Ru5 Sc1 V4 [P4/mmm, No. 123] by r²SCAN -> elastic constant (C11) 365 GPa, elastic constant (C12) 155 GPa, elastic constant (C13) 157 GPa, elastic constant (C33) 344 GPa, elastic constant (C44) 97.6 GPa, elastic constant (C66) 87.1 GPa
As4 Bi6 O20 Zn1 [P1, No. 1] by r²SCAN -> field gradient Vzz (Zn) 8.25 ×10²¹ V/m², field gradient's asymmetry (Zn) 0.88, quadrupole coupling size (Zn) 24.3 MHz, highest NQR line (Zn) 6.56 MHz
Ge2 La2 Pd3 [C2/m, No. 12] by r²SCAN (remark: metallic, and in good metals electrons carry most of the heat) -> bulk over shear modulus 2.92, longitudinal sound speed 4.08 km/s, transverse sound speed 1.98 km/s, mean sound speed 2.22 km/s, Debye temperature 241 K, minimum lattice thermal conductivity 0.59 W/(m K)
Ca1 Ga3 Rh2 [Cmcm, No. 63] by r²SCAN -> plasma frequency 3.81 eV, rms Fermi velocity 4.89 ×10⁵ m/s, resistivity times mean free path 18.5 ×10⁻¹⁶ Ω m², lowest plasma frequency 3.38 eV, highest plasma frequency 4.17 eV, resistivity times mean free path along best axis 15.6 ×10⁻¹⁶ Ω m²
Ge4 S2 Se1 Te1 [P4mm, No. 99] by LAK -> formation energy -0.03 eV per atom
1T-ZrSe2 [P-3m1] by r2SCAN + SOC -> valence split off energy 0.47 eV, valence spin splitting 0.00 meV, valence spin splitting coefficient α 0.00 eV Å, conduction spin splitting 0.00 meV, conduction spin splitting coefficient α 0.00 eV Å
P2 S6 Ti1 [Fdd2, No. 43] by r2SCAN and r2SCAN+rVV10 -> highest polar longitudinal frequency 623 cm-1
I7 Li1 [P-1, No. 2] by r2SCAN+rVV10 -> calculated least direct gap 1.18 eV, calculated band gap with spin-orbit coupling 1.04 eV